OFR2 run on Ir2GeB2 in I4/mmm finished: volume = 11.7 Å³ per atom